Crystal	Case	Theory	Dopant acceptor level above the valence-band top [eV]	Defect's deepest level, from the nearer band edge [eV]
ZnGeO3 ilmenite	point defect Li_Zn	r²SCAN, against HSE06's band edges	0.92	0.92